{"compound": "tetragonal PdZr2Sb3", "space_group": "P-4m2, no. 115", "method": "PET-OMat-S (machine-learned potential)", "conventional cell volume (6 atoms) [Å³]": 136.0, "volume per atom [Å³]": 22.66}
{"compound": "monoclinic Hg2CdMgS4", "space_group": "Cm, no. 8", "method": "DFT-LDA", "conventional cell volume (16 atoms) [Å³]": 385.0, "volume per atom [Å³]": 24.06}
{"compound": "orthorhombic CaSr2BaTe4", "space_group": "Cmmm, no. 65", "method": "PBEsol+D3(BJ)-ATM", "conventional cell volume (16 atoms) [Å³]": 553.9, "volume per atom [Å³]": 34.62}
{"compound": "HfZrTi2O8", "space_group": "I-4m2", "method": "GGA-PBEsol", "conventional cell volume [Å³]": 290.7, "number of formula units Z": 2}
{"compound": "hexagonal NbTaC2", "space_group": "P-6, no. 174", "method": "r²SCAN", "conventional cell volume [Å³]": 146.2, "number of atoms in the cell": 12}
{"compound": "trigonal NaTaB2O6", "space_group": "P-31c, no. 163", "method": "r²SCAN", "conventional cell volume (Z = 2) [Å³]": 222.0}
{"compound": "ZnVGe", "space_group": "P4/nmm", "method": "SevenNet-l3i5 (machine-learned potential)", "conventional cell volume (6 atoms) [Å³]": 91.35}
{"compound": "orthorhombic AlCu3Ta", "space_group": "Cmcm, no. 63", "method": "MACE-MPA-0 (machine-learned potential)", "remark": "doubtful: it relaxed to a cell whose proportions differ from the given one's by over 8%", "conventional cell volume (Z = 4) [Å³]": 277.4}
{"compound": "triclinic Mn2CuNaF8", "space_group": "P-1, no. 2", "method": "r2SCAN+U", "conventional cell volume [Å³]": 151.2, "number of formula units Z": 1, "volume per atom [Å³]": 12.60}
{"compound": "cubic Ti4CuS8", "space_group": "F-43m, no. 216", "method": "r²SCAN", "conventional cell volume (Z = 4) [Å³]": 975.5}
{"compound": "orthorhombic PdCu3Ni2Co2", "space_group": "Pmm2, no. 25", "method": "EAM (force field)", "conventional cell volume (8 atoms) [Å³]": 95.32}
{"compound": "trigonal Ta2Ge", "space_group": "P-3m1, no. 164", "method": "GGA-PBE", "conventional cell volume (Z = 1) [Å³]": 54.86, "volume per atom [Å³]": 18.29}
{"compound": "hexagonal CaSe", "space_group": "P63/mmc, no. 194", "method": "DFT-LDA", "conventional cell volume (Z = 2) [Å³]": 119.3}
{"compound": "rhombohedral Fe3Y", "space_group": "R-3m, no. 166", "method": "r²SCAN", "conventional cell volume (hexagonal axes) [Å³]": 568.1, "number of atoms in the cell": 36}
{"compound": "tetragonal NaRbF2", "space_group": "P4/mmm, no. 123", "method": "GGA-PBEsol", "conventional cell volume [Å³]": 73.77, "number of formula units Z": 1, "volume per atom [Å³]": 18.44}
{"compound": "orthorhombic Sn2La2Ge", "space_group": "Cmcm, no. 63", "method": "MACE-MPA-0 (machine-learned potential)", "conventional cell volume [Å³]": 585.4, "number of atoms in the cell": 20, "volume per atom [Å³]": 29.27}